DFT results

Compound	Symmetry	Case	Functional	Bulk modulus B [GPa]	experiment
B2 CsCl	-	P = 3 GPa	DFT (PBEsol)	34	CsCl (CsCl structure, Pm-3m) at ambient pressure: bulk modulus 18 GPa (298 K, adiabatic)
rock-salt HfC	Fm-3m	-	DFT (PBEsol)	255	bulk modulus 243 GPa (rock salt, single crystal, from measured single-crystal elastic constants)